{"compound": "cubic Ac1 Br6 Fr2 Li1", "space_group": "Fm-3m, No. 225", "method": "r2SCAN+rVV10 shifted to the HSE06 gap", "static index of refraction (electronic only)": 1.79, "electronic dielectric constant": 3.22, "n at 589 nm": 1.83, "Abbe's number": 34, "E_onset (direct absorption, α = 1/μm) [eV]": 5.65, "computed absorption edge offset above Eg [eV]": 0.28}
{"compound": "orthorhombic Ba2 Na1 O1", "space_group": "Cmme, No. 67", "method": "rev-vdW-DF2", "ΔEf [eV atom⁻¹]": -1.4}